- La2Au4Ga3Bi (P-4m2): DFT-r2SCAN density of electronic states at εF 0.47 per eV per atom
- Sm2Nb2O7 (#160): DFT-r2SCAN D_calc 7.06 g/cc
- amorphous In74Sn26 oxide: r2SCAN+rVV10 (remark: a learned potential made the glass) Cahill-Watson-Pohl minimum thermal conductivity at T = 300 K 0.88 W/(m K), high-temperature k_min from the Cahill model 0.98 W/(m K), longitudinal sound velocity 4.91 km s⁻¹, transverse sound velocity 2.44 km s⁻¹
- Ba4PtTi2O10 (Cmce), La on Ba's site, site 8f at 0 0.03 0.36: r2SCAN with HSE06 band edges (+1/-1) defect level above the top of the valence band 2.65 eV, (+1/-1) defect level below the bottom of the conduction band 1.05 eV
- Ti2Pd2Sn (#166): DFT-r2SCAN shear modulus of elasticity 35.7 GPa, Young's modulus E 99.0 GPa, Poisson ratio 0.39, D_calc 8.53 g/cc, modulus of hydrostatic compression 146 GPa, universal anisotropy index A^U 14
- Cu3Zn2O5 (P2): DFT-r2SCAN computed minimum direct band gap 0.55 eV
- BaAl2Sn2O8 (#147): DFT-HSE06 computed direct gap Eg,dir 4.607 eV, directionally averaged hole effective mass (harmonic mean) 7.275 m0
- HoPtSn (#189): DFT-r2SCAN plasma frequency 3.02 eV, root-mean-square Fermi velocity 5.09 ×10⁵ m/s, λ × ρ0 28.5 ×10⁻¹⁶ Ω m², lowest Drude plasma frequency 2.35 eV, plasma frequency along the direction where it is highest 4.04 eV, resistivity scaling figure of merit ρλ for the best axis 15.6 ×10⁻¹⁶ Ω m²